Calculated properties

GGA-PBEsol predicts that Al₂CuNiIr₂ (P4mm) has a density of states within about 0.4 eV of the Fermi energy of 0.542 states/eV per atom. SCAN gives a neutral Ir vacancy in IrPt6Pd (P4/mmm) (32-atom cell) a density of states within about 0.4 eV of the Fermi energy of 1.340 states/eV per atom. GGA-PBEsol predicts that a W substitutional on Ta (3-fold site) in AlTa₄C₃ (P6₃/mmc) (3.12% W-doped) has a density of states within about 0.4 eV of the Fermi energy of 0.323 states/eV per atom. HSE gives Cd₂Au₄YLa₅ (I4mm) a density of states within about 0.4 eV of the Fermi energy of 0.702 states/eV per atom. GGA-PBEsol predicts that the neutral S vacancy (site 1 of 3) in a sheet of Nb₂FeS₆ (27-atom supercell) has a density of states within about 0.4 eV of the Fermi energy of 0.443 states/eV per atom, a near-E_F spin polarization of -17.94 %, a net μ_spin per cell of 5.509 μB and a maximum site-projected spin moment of 2.073 μB. r²SCAN predicts that Sn substituting for Si in Mn3Si (Fm-3m) (1 in 8) (remark: doubtful: the cells may be in different spin or electronic states, so their differences needn't come from the stated change) has a density of states within about 0.4 eV of the Fermi energy of 0.567 states/eV per atom, a near-E_F spin polarization of 96.59 %, a net μ_spin per cell of 8 μB and a maximum site-projected spin moment of 3.311 μB. GGA-PBEsol gives Rb2VCl2Br4 (I4/mmm) (spins up-up-down) a density of states within about 0.4 eV of the Fermi energy of 0.451 states/eV per atom, a near-E_F spin polarization of 31.87 %, a maximum site-projected spin moment of 1.044 μB and a relative energy (FM start = 0) of 18.09 meV per V atom. OFR2 predicts that IrFeBi2O8 (Cmmm) has a density of states within about 0.4 eV of the Fermi energy of 0.463 states/eV per atom, a near-E_F spin polarization of -42.13 % and a maximum site-projected spin moment of 3.671 μB. MS0 predicts that Ga₇P₂N₄Sb (R3m) has a density of states within about 0.4 eV of the Fermi energy of 0.112 states/eV per atom. LDA predicts that SrMg2Ir4Si4 (I-42m) (at 5 GPa) has a density of states within about 0.4 eV of the Fermi energy of 0.370 states/eV per atom. r2SCAN+rVV10 gives an Al substitutional on Fe (site 2 of 3) in Fe₃Sc (R-3m) (2.78% Al-doped) a density of states within about 0.4 eV of the Fermi energy of 0.712 states/eV per atom, a near-E_F spin polarization of -46.03 %, a net μ_spin per cell of 71 μB and a maximum site-projected spin moment of 2.639 μB. r²SCAN predicts that a Zn substitutional on In in SnInNi₃S₂ (R-3m) (sublattice concentration 1/4) has a density of states within about 0.4 eV of the Fermi energy of 0.433 states/eV per atom. GGA-PBEsol predicts that YMo4Cu3O12 (Im-3) has a density of states within about 0.4 eV of the Fermi energy of 0.528 states/eV per atom, a polycrystalline shear modulus in the Voigt-Reuss-Hill approximation of 65.90 GPa, a Hill-averaged Young's modulus of 180.4 GPa, an elastic stiffness constant C11 of 416.0 GPa, an elastic stiffness constant C12 of 136.4 GPa and an elastic stiffness constant C44 of 37.70 GPa. r²SCAN predicts that Sn₂AgCuPd₄ (P4/nmm) has a density of states within about 0.4 eV of the Fermi energy of 0.380 states/eV per atom. SG4 predicts that a Cl substitutional on S (site 2 of 3) in ReMo₃S₆Te₂ (Pmm2) (8.33% Cl-doped) has a density of states within about 0.4 eV of the Fermi energy of 0.236 states/eV per atom. LDA gives InNi₆Sb (P-6m2) a density of states within about 0.4 eV of the Fermi energy of 0.822 states/eV per atom and an energy relative to the composition-weighted average of Ni₃In and Ni₃Sb in their P63/mmc forms of -26.57 meV atom⁻¹. r²SCAN predicts that AuAg2Sn (P4/mmm) has a density of states within about 0.4 eV of the Fermi energy of 0.292 states/eV per atom. r²SCAN gives a neutral W antisite on the Ge site (next to 9 Mo and 1 W) in Mo₉WGe₆ (C2) (32-atom supercell) a density of states within about 0.4 eV of the Fermi energy of 0.628 states/eV per atom. rev-vdW-DF2 gives Ir₂SbAsTe₂ (Pm) a density of states within about 0.4 eV of the Fermi energy of 0.114 states/eV per atom. r²SCAN gives Cu4GaGe (C2/m) a density of states within about 0.4 eV of the Fermi energy of 0.218 states/eV per atom. SOGGA predicts that CoNi2Cu (P4/mmm) has a density of states within about 0.4 eV of the Fermi energy of 1.013 states/eV per atom, a near-E_F spin polarization of -56.53 % and a maximum site-projected spin moment of 1.691 μB. r²SCAN predicts that a neutral In antisite on the Au site in In₂AuNa₃ (Fd-3m) (24-atom supercell) has a density of states within about 0.4 eV of the Fermi energy of 0.330 states/eV per atom. HSE predicts that Rh₈W₃Mo (Cm) (Imm2 ordered phase) has a density of states within about 0.4 eV of the Fermi energy of 0.529 states/eV per atom. r2SCAN+rVV10 predicts that a Mn substitutional on Mo in MoNb₃ (Fm-3m) (sublattice concentration 1/8) has a density of states within about 0.4 eV of the Fermi energy of 1.032 states/eV per atom.